orthorhombic Ag₂GeO₃ in Cmc2₁ / r2SCAN / average Ag Bader charge 0.62 e / average Ge Bader charge 2.44 e / average O Bader charge -1.23 e
LaCuOTe in P4/nmm, electrons / r²SCAN with spin–orbit coupling / (PF/τ)_max (300 K, abs(S) ≥ 100 μV/K) 3.9 ×10¹⁰ W/(m K² s)
monoclinic Sr₂NpO₅ in C2/c / r2SCAN / E_form -3.29 eV atom⁻¹
rhombohedral CuZnP in R3m / r2SCAN / percentage of solar radiation absorbed by an opaque slab 62 % / visible light transmittance of a 10 nm film 39 % / width of the photon-energy range with hyperbolic dispersion 0.00 eV / average interband ε₂ between 800 and 2500 nm 2.3
Ni5Cu4 in I4/mmm / r2SCAN / real dielectric function ε_1(633 nm) -11 / Im(ε) at 633 nm 17
triclinic C₄Br₄S₃ in P1̄ / r²SCAN+D3(BJ) / Hill-averaged shear modulus G_H 4.93 GPa / aggregate Young's modulus Y (VRH) 12.83 GPa / Poisson's ratio (Voigt–Reuss–Hill average) 0.301
CsKNbSe2S in C2/m / r²SCAN+rVV10 / average Cs Bader charge 0.80 e / average K Bader charge 0.83 e / average Nb Bader charge 1.59 e / average Se Bader charge -1.07 e / average S Bader charge -1.09 e
C4H5O3F3 in P-1 / r²SCAN+rVV10 / energy above hull (E_hull) 188 meV per atom / atomization energy per atom 4.58 eV atom⁻¹ / density ρ 1.87 g cm⁻³
orthorhombic ordered ZrSe₀.₅S₁.₅ in Pmn2₁ / HSE06 with spin–orbit coupling / relaxation-time-normalized electrical conductivity of the undoped crystal parallel to the a axis at 900 K 0.0023 ×10¹⁸ per Ω m s / ratio of b-axis electrical conductivity to relaxation time at 900 K without doping 0.0020 ×10¹⁸ per Ω m s / intrinsic σ/τ along c at 900 K 0.00089 ×10¹⁸ per Ω m s
a-Si₀.₈Al₀.₂O₀.₇₆N₀.₇₆ gate dielectric on Si₃Ge / r2SCAN (remark: a learned potential made the glass; this method failed its lab check) / dielectric film density 2.576 g cm⁻³ / high-frequency dielectric constant of the insulator 2.961
tetragonal Ca₂Ir₄InSn₃ in P4̄m2 / r2SCAN / average Ca Bader charge 1.47 e / average Ir Bader charge -1.27 e / average In Bader charge 0.58 e / average Sn Bader charge 0.51 e
Na3SbS4 in I-43m / HSE06 / computed electronic band gap 3.11 eV
ZrNiGe in Pnma / r2SCAN / C11 268 GPa / C12 107 GPa / C13 95.2 GPa / C22 260 GPa / C23 129 GPa / C33 276 GPa
cubic ZnS(110) deposited on tetragonal Ga₂AsP(112) [zincblende (110)], coincidence cell 2 / r²SCAN+rVV10 / W_sep 1.52 J/m^2 / minimum film–substrate interatomic distance 2.34 Å / interface dipole -0.03 eV
orthorhombic YMgCrS₄ in Imma / r2SCAN / Néel temperature 41 K / mean-field transition temperature T_MF 82 K / Curie-Weiss temperature θ_CW 46 K / magnon bandwidth W 29 meV / highest magnon speed 2.9 km s⁻¹ / minimum spin-wave velocity 1.8 km s⁻¹
tetragonal Ca₂Cu₃ZnAs₄ in P4̄m2 / r2SCAN / density ρ 5.82 g cm⁻³
Cs2PbZn2Se3S in Cm / HSE06 (remark: doubtful: two programs disagree under PBEsol) / a-axis lattice constant 16.36 Å
monoclinic ZrCu₂Al₄ in P2₁/m / r2SCAN / real dielectric function ε_1(633 nm) 9.6 / Im(ε) at 633 nm 26
triclinic C₂₈H₁₆Cu₂FeN₁₂ in P1̄, vacancy on the H sublattice, Wyck. 2i, x/a = 0.17, y/b = 0.49, z/c = 0.91 / r²SCAN+rVV10 with HSE06 band edges / ε(1+/0) − E_v 0.02 eV / E_c − ε(1+/0) 2.70 eV / ε(0/1−) − E_v 1.67 eV / E_c − ε(0/1−) 1.05 eV
hexagonal Zr₃Ti₃Ga₂Si in P6̄2m / r2SCAN / E_form -0.64 eV atom⁻¹
tetragonal Hf₂Pt in I4/mmm / r2SCAN / C11 265 GPa / C12 114 GPa / C13 133 GPa / C33 179 GPa / C44 84.6 GPa / C66 73.0 GPa
orthorhombic AgPS in Pnma, N incorporated on the S sublattice, at the allowed chemical potentials that minimize its formation energy / r²SCAN with HSE06 band edges / E_form (E_F at midgap) 2.16 eV
perovskite GdScO₃, (121) face, terminated by O over 2 O, O and O, from the bulk band edges / r2SCAN / surface electron affinity (EA) 2.08 eV
orthorhombic YZrB₄ in Immm / r2SCAN / imaginary dielectric function ε_2 (interband only) at 0.5 eV 8.8 / imaginary dielectric function ε_2 (interband only) at 0.75 eV 16 / imaginary dielectric function ε_2 (interband only) at 1 eV 10 / imaginary dielectric function ε_2 (interband only) at 1.25 eV 5.8 / imaginary dielectric function ε_2 (interband only) at 1.5 eV 6.6 / imaginary dielectric function ε_2 (interband only) at 2 eV 12